Compound & Space group & Theory & Remark & Result \\
\hline
K$_{3}$BaNb$_{4}$O$_{12}$ & Im$\bar{3}$m & r2SCAN & - & conventional cell volume 521.2 Å³; number of formula units Z 2; volume per atom 13.03 Å³ \\
HgP2 & Pna21 & r2SCAN & - & conventional cell volume 276.8 Å³; number of atoms in the cell 12 \\
MnZn$_{3}$ & Pm$\bar{3}$m & r2SCAN & not the ground state; doubtful & conventional cell volume (4 atoms) 55.71 Å³; volume per atom 13.93 Å³ \\
Ba$_{2}$Cu$_{4}$Th$_{3}$S$_{10}$ & Fmm2 & r2SCAN & - & conventional cell volume 1655 Å³; number of atoms in the cell 76 \\
KAu3S2 & P-3m1 & r²SCAN+rVV10 & - & conventional cell volume 152.6 Å³; number of atoms in the cell 6 \\
Bi3InSe6 & R3m & LDA & - & conventional cell volume (hexagonal axes) 789.6 Å³; number of formula units Z 3 \\
Cu$_{3}$Ga & Fm$\bar{3}$m & r2SCAN & - & conventional cell volume 194.1 Å³; number of formula units Z 4 \\
MgScZr2O5N & P1 & r2SCAN & - & conventional cell volume (10 atoms) 120.4 Å³; volume per atom 12.04 Å³ \\
RbErO$_{2}$ & R$\bar{3}$m & r2SCAN & - & conventional cell volume (hexagonal axes, 12 atoms) 199.1 Å³ \\
BaInCuS3 & Cmcm & PBEsol & - & conventional cell volume 513.4 Å³; number of formula units Z 4 \\
CaZnOTe & P6$_{3}$mc & MS0 & - & conventional cell volume (8 atoms) 172.8 Å³; volume per atom 21.60 Å³ \\
Mg2SiO4 & Fd-3m & r2SCAN & - & conventional cell volume 523.9 Å³; number of formula units Z 8 \\